Calculated properties

When Ba2SnGeTe5 [Cmc21] is calculated with r²SCAN+rVV10, the volume of the unit cell (Z = 4) is 1283 Å³. When monoclinic NaFeHfTe₄ [Cm] is calculated with PBEsol, the volume of the unit cell (14 atoms) is 372.6 Å³ and the volume per atom is 26.62 Å³. We ran r²SCAN-L on bct tin [I4/mmm] and found that its volume of the unit cell is 55.40 Å³ and its number of atoms in the cell is 2. When monoclinic Cd₃In₃P₃Se₂S [Cm] is calculated with HSE06, the volume of the unit cell (Z = 2) is 639.9 Å³. When β-W-type Nb₃In is calculated with PET-OMAD-S (machine-learned potential), the volume of the unit cell is 145.8 Å³ and the number of atoms in the cell is 8. When hexagonal BaPd₅ [P6/mmm] is calculated with LDA, the volume of the unit cell is 109.8 Å³ and the number of atoms in the cell is 6. When orthorhombic WRe₂Ni₂Os [Pmma] is calculated with r2SCAN, the volume of the unit cell is 160.2 Å³ and the number of atoms in the cell is 12. We ran r²SCAN+rVV10 on tetragonal Rb₃Mn₂P₂Cl [I4mm] and found that its volume of the unit cell is 453.6 Å³ and its number of formula units Z is 2. When monoclinic TiSiN₂O [Cm] is calculated with PBE, the volume of the unit cell (20 atoms) is 265.7 Å³. We ran vdW-DF-cx on trigonal MgZn₂Se₃ [P-3m1] and found that its volume of the unit cell is 235.9 Å³ and its number of formula units Z is 2. We ran PBEsol on triclinic Ag₂Cd₂Ga₂TeSe₅ [P1] and found that its volume of the unit cell is 318.7 Å³, its number of formula units Z is 1 and its volume per atom is 26.56 Å³. When trigonal RbNa₂Sc(BO₃)₂ [P-3m1] is calculated with BEEF-vdW, the volume of the unit cell is 178.9 Å³ and the number of formula units Z is 1. We ran r²SCAN+rVV10 on orthorhombic CaGaAlS₄ [Cmcm] and found that its volume of the unit cell (28 atoms) is 630.2 Å³. When tetragonal BaAu₂O₄ [I4₁/a] is calculated with WC, the volume of the unit cell is 423.7 Å³ and the number of atoms in the cell is 28. We ran r²SCAN+U on orthorhombic SrLaScO₄ [Cmc2₁] and found that its volume of the unit cell is 413.0 Å³ and its number of formula units Z is 4. We ran r2SCAN on Al3S4 [P-43m] and found that its volume of the unit cell is 141.0 Å³ and its number of formula units Z is 1.